First-principles data

[r2SCAN+U] CuRhO2 (space group P3m1): volume of the unit cell (4 atoms) = 44.12 Å³
[PBEsol] GaB3As3Sb (space group Pmm2): volume of the conventional unit cell = 134.1 Å³, number of atoms in the cell = 8
[r2SCAN] TaFeNi2 (space group I4/mmm): conventional cell volume = 99.09 Å³, number of formula units Z = 2
[PBE] LaY4N5 (space group R-3m): volume of the unit cell (hexagonal axes) = 464.9 Å³, number of atoms in the cell = 30